Crystal  Symmetry  Functional  Highest polar longitudinal frequency [cm-1]
Sr2Al6O11  Pnnm  r2SCAN  965
HoHSe  P-6m2, no. 187  r2SCAN  1219
Sr2ScAsO6  Fm-3m, no. 225  r2SCAN  771
half-Heusler LiMgBi  F-43m  r2SCAN and r2SCAN+rVV10  279